{"formula": "TbAlTeO6", "sg": "P312, No. 149", "xc": "DFT-r2SCAN", "effective mass of electrons in the (001) plane [m0]": 0.55, "electron effective mass along [001] [m0]": 0.59}
{"formula": "Cs2LiRuCl6", "sg": "P-3m1", "xc": "r²SCAN+rVV10", "volume [A^3/atom]": 26.1}
{"formula": "nickel metaphosphate", "sg": "C2/m, No. 12", "case": "at the lattice parameters of NiV2O6", "xc": "LC-ωPBE", "net spin moment [Bohr magnetons per atom]": 0.22}
{"formula": "ordered CdTe0.25Se0.5S0.25", "sg": "I-42m, No. 121", "case": "at 300 kelvin", "xc": "r²SCAN+rVV10", "a-axis lattice thermal conductivity [W/(m·K)]": 4.1, "b-direction phonon thermal conductivity kph [W/(m·K)]": 4.1, "κL,c [W/(m·K)]": 4.0}